First-principles data

Compound	Symmetry	Case	Method	Volume [Å³ per atom]
SrCo2CuO4	P4/mmm, #123	-	SevenNet-l3i5 (machine-learned potential)	14
Hf2SnGeO8	Cmm2, #35	-	PET-OMat-S (machine-learned potential)	12
HgZn2CdSSe3	Cm, #8	+0.75% biaxial strain parallel to (001)	BEEF-vdW	27
LaCoAl5	P4/mmm	at 1.5 GPa	r2SCAN+rVV10	18
Y3Ir	Cmcm, #63	at a pressure of 2 GPa	r²SCAN	26
FePaOsO6	C2/c	-	r2SCAN+U	12
SnGe4C	P3m1, #156	-	GGA-PBEsol	21
Ba8IrAu2	C2/m, #12	-	r²SCAN	50